Simulation summary

Within a dielectric-dependent hybrid + SOC, the CaZrₓSn₁₋ₓO₃ (x = 0.75)/KTaO₃ heterojunction, pseudomorphic on SrTiO₃(001) is found to have a valence band offset (CaZr₀.₇₅Sn₀.₂₅O₃ relative to KTaO₃) of -0.173 eV, a theoretical bandgap of CaZr₀.₇₅Sn₀.₂₅O₃ of 6.589 eV and a theoretical bandgap of KTaO₃ of 3.854 eV.
the LaAlₓSc₁₋ₓO₃ (x = 0.5)/SrGeO₃ heterojunction, pseudomorphic on SrTiO₃(001) was studied in a dielectric-dependent hybrid + SOC, where its valence band offset (LaAl₀.₅Sc₀.₅O₃ relative to SrGeO₃) equals -0.066 eV, its theoretical bandgap of LaAl₀.₅Sc₀.₅O₃ equals 6.456 eV and its theoretical bandgap of SrGeO₃ equals 2.206 eV.
Within a dielectric-dependent hybrid + SOC, Ba0.5Sr0.5HfO3/LaAl0.5Y0.5O3 on Ba0.5Sr0.5HfO3(001) is found to have a valence band offset (Ba₀.₅Sr₀.₅HfO₃ relative to LaAl₀.₅Y₀.₅O₃) of -0.486 eV, a theoretical bandgap of Ba₀.₅Sr₀.₅HfO₃ of 6.000 eV and a theoretical bandgap of LaAl₀.₅Y₀.₅O₃ of 6.495 eV.
Within HSE06 + SOC, the InₓGa₁₋ₓAs (x = 0.125)/ZnS₀.₆₂₅Se₀.₁₂₅Te₀.₂₅ heterojunction, pseudomorphic on GaAs(110) is found to have a valence band offset (In₀.₁₂₅Ga₀.₈₇₅As relative to ZnS₀.₆₂₅Se₀.₁₂₅Te₀.₂₅) of 0.774 eV, a theoretical bandgap of In₀.₁₂₅Ga₀.₈₇₅As of 1.108 eV and a theoretical bandgap of ZnS₀.₆₂₅Se₀.₁₂₅Te₀.₂₅ of 2.091 eV.
the ZnS/AlP₁₋ₓSbₓ (x = 0.0625) heterojunction, pseudomorphic on ZnS(110) was studied in HSE06 + SOC, where its valence band offset (ZnS relative to AlP₀.₉₃₇₅Sb₀.₀₆₂₅) equals -1.22 eV, its theoretical bandgap of ZnS equals 3.39 eV and its theoretical bandgap of AlP₀.₉₃₇₅Sb₀.₀₆₂₅ equals 1.51 eV.
YAl0.5Sc0.5O3/K0.5Na0.5TaO3 on SrTiO3(001) was studied in a dielectric-dependent hybrid + SOC, where its valence band offset (YAl₀.₅Sc₀.₅O₃ relative to K₀.₅Na₀.₅TaO₃) equals 0.085 eV, its theoretical bandgap of YAl₀.₅Sc₀.₅O₃ equals 6.756 eV and its theoretical bandgap of K₀.₅Na₀.₅TaO₃ equals 4.009 eV.
Within HSE06 + SOC, the Ge/GaAs₁₋ₓSbₓ (x = 0.3125) heterojunction, pseudomorphic on GaAs(110) is found to have a valence band offset (Ge relative to GaAs₀.₆₈₇₅Sb₀.₃₁₂₅) of 0.122 eV, a theoretical bandgap of Ge of 0.711 eV and a theoretical bandgap of GaAs₀.₆₈₇₅Sb₀.₃₁₂₅ of 0.940 eV.
Within a dielectric-dependent hybrid + SOC, the β-(AlₓGa₁₋ₓ)₂O₃ (x = 0.125)/β-Al₁.₂₅In₀.₂₅Ga₀.₅O₃ heterojunction, pseudomorphic on β-AlIn₀.₅Ga₀.₅O₃(001) (remark: this method failed a lab check: barrier for holes) is found to have a valence band offset (β-Al₀.₂₅Ga₁.₇₅O₃ relative to β-Al₁.₂₅In₀.₂₅Ga₀.₅O₃) of 0.295 eV.
the MgS₁₋ₓTeₓ (x = 0.5625)/AlSb heterojunction, pseudomorphic on AlSb(110) was studied in HSE06 + SOC, where its valence band offset (MgS₀.₄₃₇₅Te₀.₅₆₂₅ relative to AlSb) equals -1.432 eV, its theoretical bandgap of MgS₀.₄₃₇₅Te₀.₅₆₂₅ equals 2.711 eV and its theoretical bandgap of AlSb equals 1.543 eV.
InAs0.6875Sb0.3125/In0.9375Al0.0625As on GaSb(001) was studied in HSE06 + SOC, where its valence band offset (InAs₀.₆₈₇₅Sb₀.₃₁₂₅ relative to In₀.₉₃₇₅Al₀.₀₆₂₅As) equals 0.359 eV and its theoretical bandgap of In₀.₉₃₇₅Al₀.₀₆₂₅As equals 0.359 eV.
Within a dielectric-dependent hybrid + SOC, the SrSnO₃/KTaO₃ heterojunction, pseudomorphic on LaAl₀.₂₅Sc₀.₇₅O₃(001) is found to have a valence band offset (SrSnO₃ relative to KTaO₃) of -0.436 eV, a theoretical bandgap of SrSnO₃ of 4.54 eV and a theoretical bandgap of KTaO₃ of 3.78 eV.
Within a dielectric-dependent hybrid + SOC, the SrₓPb₁₋ₓTiO₃ (x = 0.5)/Sr₀.₅Pb₀.₅Zr₀.₅Ti₀.₅O₃ heterojunction, pseudomorphic on Sr₀.₅Pb₀.₅Zr₀.₂₅Ti₀.₇₅O₃(001) is found to have a valence band offset (Sr₀.₅Pb₀.₅TiO₃ relative to Sr₀.₅Pb₀.₅Zr₀.₅Ti₀.₅O₃) of 0.0345 eV, a theoretical bandgap of Sr₀.₅Pb₀.₅TiO₃ of 2.69 eV and a theoretical bandgap of Sr₀.₅Pb₀.₅Zr₀.₅Ti₀.₅O₃ of 3.38 eV.
Within a dielectric-dependent hybrid + SOC, β-Ga2O3/β-Al1.5Ga0.5O3 on β-Al1.25In0.25Ga0.5O3(−201) (remark: this method failed a lab check: barrier for holes) is found to have a valence band offset (β-Ga₂O₃ relative to β-Al₁.₅Ga₀.₅O₃) of 0.390 eV.